Simulation summary

Crystal & Space group & Case & Theory & Remark & Result \\
\hline
Ti$_2$WAl & Fm$\bar{3}$m & Hf$_\text{Ti}$, on 1 of 16 sublattice sites & TM & - & average DOS within approximately ±0.4 eV of the Fermi level 0.663 states/eV per atom \\
TaC(100)–1L-WSSe (S side down) interface & - & - & r²SCAN+rVV10 & - & rigid work of separation 0.610 J m-2; vertical distance between the monolayer and the surface 3.05 Å; contact work function 3.62 eV; change in E$_{vac}$ after adding the 2D layer -0.0683 eV \\
Zr$_2$N$_2$O & C2/m & - & HSE & - & largest normal-mode wavenumber at the simulation cell's Brillouin-zone center 703.4 cm⁻¹ \\
Ga$_2$Al$_4$P$_5$As & Cm & +2% equibiaxial strain in (001) & r²SCAN & - & lattice parameter a 13.15 Å; unit-cell parameter b 3.968 Å; lattice parameter c 10.85 Å; theoretical density 3.100 g/cm3; average nearest-neighbour interatomic distance 2.386 Å; shortest Ga–neighbor distance in the first coordination shell 2.369 Å \\
ScPd$_6$Te & P4/mmm & - & r²SCAN & - & bulk modulus B$_0$ 150 GPa \\
C$_6$H$_{18}$AsO$_6$P$_3$S$_6$ & P$\bar{1}$ & - & r²SCAN+rVV10 & - & E$_{hull}$ 128 meV/atom; cohesive energy E$_c$ 3.96 eV/atom; theoretical density 1.83 g/cm3 \\
Mo2C on AlSb(001) & - & - & r²SCAN with HSE06 band edges & this method failed a lab check: a barrier's change between two contacts on one III–V crystal; this method failed a lab check: a barrier's change between two nitrides or other such compounds on Si or Ge & n-type SBH 0.86 eV; p-type SBH 0.71 eV \\
MnSeF & P3m1 & freestanding sheet, 1-layer & rVV10 & - & cleavage energy 0.33 J m-2 \\
Ca$_2$SbH & P4/nmm & - & GGA-PBEsol & without LO-TO splitting & highest optical phonon frequency at Γ 974 cm⁻¹ \\
La$_2$AcO$_4$Br & P4/mmm & - & r²SCAN & - & lanthanum 5d occupation number per atom 1.3; occupied La 5d band center relative to the valence band maximum -1.85 eV; lanthanum 4f occupation number per atom 0.2; occupied La 4f band center relative to the valence band maximum -1.04 eV; actinium 6d occupation number per atom 1.0; occupied Ac 6d band center relative to the valence band maximum -1.75 eV \\
full-Heusler Co$_2$MnGe & - & - & r²SCAN & - & G-modulus 108 GPa; modulus of elasticity in tension 277 GPa \\
ordered Zr$_{0.75}$Ti$_{0.25}$O$_2$ & P$\bar{4}$3m & +1.6% equibiaxial strain in (001) & GGA-PBEsol & - & strain-induced change in total energy 7.092 meV/atom; average in-plane stress (tensile positive) 6.433 GPa \\